At the r2SCAN+rVV10 level, the NiAs (10-10)/HfO2 (011) [Pbca] interface (remark: this method failed a lab check: work of separation) shows a work of separation per unit area of 0.74 J m-2. According to r2SCAN+rVV10, the Cr (100)/Ni2In3 (10-10) interface, fit 3 has a work of separation per unit area of 2.62 J m-2, a shortest film–substrate distance of 2.42 Å and a work function of Cr minus that of Ni2In3 of -0.488 eV. At the r2SCAN+rVV10 level, the AlAs (100)/BiSe2 (100) interface shows a work of separation per unit area of 1.57 J m-2 and a shortest film–substrate distance of 2.42 Å. At the r2SCAN+rVV10 level, the PbSe (110)/NbFeSb (110) interface shows a work of separation per unit area of 2.14 J m-2, a shortest film–substrate distance of 2.40 Å and an interface dipole potential step ΔV of -0.12 eV.